First-principles data

crystal; symmetry; theory; result
tantalum phosphide; #187; MS2; "unit-cell volume (2 atoms) 31.34 Å³; volume per atom 15.67 Å³"
SnAs2S2Te2; #160; rVV10; "volume of the unit cell (hexagonal axes) 552.8 Å³; number of formula units Z 3"
K2Cu3P4O12F4; #14; r2SCAN+U; "unit cell volume 639.5 Å³; number of formula units Z 2"
potassium sodium copper oxide KNa2CuO2; #139; r2SCAN; "unit cell volume 194.3 Å³; number of atoms in the cell 12"
V2NbCN2; #38; PET-MAD-S 1.6 (machine-learned potential); "unit cell volume 120.3 Å³; number of atoms in the cell 12; volume per atom 10.02 Å³"
Hf2SiGeO8; I-4m2; r2SCAN+D3(BJ)-ATM; "volume of the conventional unit cell 267.6 Å³; number of formula units Z 2; volume per atom 11.15 Å³"
Fe-Pt-Pd compound Fe4PtPd3; #123; PET-OMat-S (machine-learned potential); "unit-cell volume 110.7 Å³; number of formula units Z 1"
CsSbSe2; #14; RPBE; "unit cell volume 701.0 Å³; number of formula units Z 4; volume per atom 43.81 Å³"
Pb3ZnSeTe3; #38; HSE06; unit cell volume (Z = 2) 528.4 Å³
rubidium tin lead arsenide Rb4SnPbAs4; #23; r2SCAN; "conventional cell volume 754.0 Å³; number of formula units Z 2"
D024 ZrPd3; #194; r2SCAN+D3; volume of the conventional unit cell (Z = 4) 251.7 Å³
LiSb2F7; #62; r2SCAN+rVV10; "unit cell volume 566.0 Å³; number of atoms in the cell 40"
spinel LiV2O4; -; r2SCAN+rVV10; unit-cell volume (56 atoms) 548.2 Å³
titanium ditelluride; #160; r2SCAN+rVV10; unit-cell volume (hexagonal axes, Z = 3) 251.6 Å³
LiAgTc2O8; P-3m1; r2SCAN; "volume of the unit cell (12 atoms) 176.4 Å³; volume per atom 14.70 Å³"
GaBAsSb; Pmm2; SCAN; "unit cell volume (4 atoms) 81.36 Å³; volume per atom 20.34 Å³"
Ga4AlP3NSb; #8; PBEsol; "unit cell volume 387.3 Å³; number of atoms in the cell 20; volume per atom 19.36 Å³"
NbMoGe2Si2; #38; PBEsol; "conventional cell volume 175.4 Å³; number of atoms in the cell 12"
PdPtTe2; R3m; optB88-vdW; volume of the unit cell (hexagonal axes, 12 atoms) 290.2 Å³
magnesium perchlorate; #119; r2SCAN+rVV10; "cell volume V 251.2 Å³; number of atoms in the cell 22"
titanium tantalum copper germanide TiTaCu2Ge4; #99; r2SCAN; conventional cell volume (Z = 1) 119.4 Å³
yttrium gallium aluminum nitride Y2GaAlN4; #82; PBEsol; "volume of the conventional unit cell 204.2 Å³; number of formula units Z 2"
zinc vanadium oxide Zn2VO4; #74; r2SCAN+U; "unit-cell volume 295.7 Å³; number of formula units Z 4; volume per atom 10.56 Å³"
niobium nitride; #186; r2SCAN; cell volume V (4 atoms) 52.48 Å³